First-principles data

rutile FeF2 was studied in rev-vdW-DF2, where its spin moment of Fe equals 3.30 μB. As measured, it has an ordered moment of 4 μB (for Fe, 23 K).

Within optB88-vdW, L12 FeNi3 (space group Pm-3m) is found to have a spin moment of Fe of 2.88 μB and a spin moment of Ni of 0.67 μB. As measured, FeNi3 (Pm-3m) has an ordered moment of 2.97 μB (Cu3Au type, for Fe, ordered, neutron diffraction) and an ordered moment of 0.62 μB (Cu3Au type, for Ni, ordered state).

marcasite FeTe2 (space group Pnnm) was studied in BEEF-vdW, where its spin moment of Fe equals 0.00 μB.